DFT results

| Crystal | Space group | Functional | Remark | Calculated energy gap [eV] |
|---|---|---|---|---|
| MgMnCo2 | R-3m | DFT (PBEsol) | doubtful | 0.00 |